DFT results

| Formula | Space group | Case | Theory | Result | lab value |
|---|---|---|---|---|---|
| monoclinic MgMn6GaGe5 | Cm, #8 | - | r²SCAN | energy above hull 64 meV/atom; cohesive energy 3.47 eV/atom; states at Fermi level 0.33 per eV per atom; unenhanced Sommerfeld coefficient 10.3 mJ/(mol K²); density 6.66 g/cm³ | - |
| monoclinic LiLaO2 | P2_1/c, #14 | - | r²SCAN | isochoric heat capacity (50 K) 12.0 J/(mol K); isochoric heat capacity (100 K) 35.2 J/(mol K); isochoric heat capacity (200 K) 67.6 J/(mol K); isochoric heat capacity (298 K) 82.0 J/(mol K); isochoric heat capacity (600 K) 94.8 J/(mol K); isochoric heat capacity (1000 K) 98.0 J/(mol K) | - |
| Ni2ZrAl | Fm-3m | - | r²SCAN | energy above hull 31 meV/atom; cohesive energy 5.25 eV/atom; states at Fermi level 0.78 per eV per atom; unenhanced Sommerfeld coefficient 7.36 mJ/(mol K²); density 6.95 g/cm³ | Sommerfeld coefficient 13.668 mJ/(mol K²) (Heusler) |
| KYTe2 | R-3m | - | r2SCAN+rVV10 | vibrational entropy (50 K) 27.2 J/(mol K); vibrational entropy (100 K) 73.2 J/(mol K); vibrational entropy (200 K) 134.8 J/(mol K); vibrational entropy (298 K) 173.2 J/(mol K); vibrational entropy (600 K) 242.0 J/(mol K); vibrational entropy (1000 K) 292.8 J/(mol K) | - |
| orthorhombic MnCu2Au5 | Pbam, #55 | - | r²SCAN | energy above hull 36 meV/atom; cohesive energy 3.63 eV/atom; states at Fermi level 0.29 per eV per atom; unenhanced Sommerfeld coefficient 5.44 mJ/(mol K²); density 15.31 g/cm³; formation energy with spin-orbit coupling -0.122 eV/atom | - |
| tetragonal TmTiGe | P4/nmm, #129 | - | r²SCAN | energy above hull 0.0 meV/atom; states at Fermi level 0.39 per eV per atom; unenhanced Sommerfeld coefficient 2.79 mJ/(mol K²); density 7.90 g/cm³; net moment without 4f moments 0.51 μB per formula unit | - |
| orthorhombic YRhB4 | Pbam, #55 | - | r²SCAN | vibrational entropy (50 K) 3.0 J/(mol K); vibrational entropy (100 K) 16.8 J/(mol K); vibrational entropy (200 K) 53.4 J/(mol K); vibrational entropy (298 K) 88.2 J/(mol K); vibrational entropy (600 K) 171.6 J/(mol K); vibrational entropy (1000 K) 242.4 J/(mol K) | - |
| TiZr2C2 | Immm | - | PBEsol+DMFT | electronic heat capacity coefficient γ 6.775 mJ/(mol K²) | - |
| rhombohedral BaNi3 | R-3m, #166 | - | PBEsol+DMFT | electronic heat capacity coefficient γ 27.944 mJ/(mol K²) | - |
| triclinic C6H12N6O10Zn | P-1, #2 | - | r2SCAN+rVV10 | isochoric heat capacity (50 K) 88 J/(mol K); isochoric heat capacity (100 K) 189 J/(mol K); isochoric heat capacity (200 K) 312 J/(mol K); isochoric heat capacity (298 K) 406 J/(mol K); isochoric heat capacity (600 K) 595 J/(mol K); isochoric heat capacity (1000 K) 710 J/(mol K) | - |
| TaZrB4 | P6/mmm | - | PET-OMAD-S (machine-learned potential) | entropy at 298.15 K 85.92 J/(mol K) | - |
| (100) tetragonal ScRu2P2 surface | I4/mmm, #139 | slab thickness = 4.0 Å | PBEsol+DMFT | electronic heat capacity coefficient γ 11.615 mJ/(mol K²) | - |
| orthorhombic HfMoAl | Pnma, #62 | - | r²SCAN | energy above hull 57 meV/atom; cohesive energy 5.50 eV/atom; states at Fermi level 0.50 per eV per atom; unenhanced Sommerfeld coefficient 3.54 mJ/(mol K²); density 9.45 g/cm³; formation energy with spin-orbit coupling -0.309 eV/atom | - |
| Pt9Sn2Ge | P4/mmm | - | r²SCAN | energy above hull 48 meV/atom; cohesive energy 5.46 eV/atom; states at Fermi level 0.32 per eV per atom; unenhanced Sommerfeld coefficient 9.0 mJ/(mol K²); density 17.93 g/cm³; formation energy with spin-orbit coupling -0.290 eV/atom | - |
| monoclinic MoOBr2I2 | C2/m, #12 | biaxially strained by -0.75% in the (001) plane | PBEsol+DMFT | electronic heat capacity coefficient γ 5.532 mJ/(mol K²) | - |
| tetragonal TaNi9Sb2 | P4/mmm, #123 | - | r²SCAN | energy above hull 30 meV/atom; cohesive energy 4.75 eV/atom; states at Fermi level 0.46 per eV per atom; unenhanced Sommerfeld coefficient 13.0 mJ/(mol K²); density 10.61 g/cm³; formation energy with spin-orbit coupling -0.168 eV/atom | - |